Crystal, Functional, Equilibrium interfacial distance d_0 [Å]
nickel(001) on a tin dioxide (100) substrate, r2SCAN+rVV10, 1.34
barium(110) on a titanium carbide (110) substrate, r2SCAN+rVV10, 2.24
platinum(001) on a Sr-terminated strontium hafnate (010) substrate, r2SCAN+rVV10, 2.38
scandium trialuminide (111) on a magnesium oxide (001) substrate, r2SCAN+rVV10, 2.50
palladium(111) on a bixbyite-structured indium oxide (110) substrate, r2SCAN+rVV10, 1.99
Rh(111) on ZnGa2O4(001) (spinel structure), r2SCAN+rVV10, 1.74
CuAu(101) on a tantalum pentoxide (111) substrate, r2SCAN+rVV10, 1.93
antimony(0001) on a calcium tungstate (001) substrate, r2SCAN+rVV10, 2.77
nickel(111) on a rock salt-structured tantalum nitride (110) substrate, r2SCAN+rVV10, 2.01
cobalt(0001) on a magnesium aluminate (001) substrate, r2SCAN+rVV10, 2.28
TiN(001) on Ga2O3(100) (β-gallia structure), r2SCAN+rVV10, 2.49
copper(001) on a baddeleyite-structured zirconia(111) substrate, r2SCAN+rVV10, 1.82
Sn(100) on Hf-ended SrHfO3(101) (orthorhombic perovskite structure), r2SCAN+rVV10, 2.58
CuAu(101) on a barium fluoride (110) substrate, r2SCAN+rVV10, 2.20
tantalum(110) on a niobium pentoxide (111) substrate, r2SCAN+rVV10, 1.11
indium(101) on a Sr-terminated strontium zirconate (010) substrate, r2SCAN+rVV10, 2.73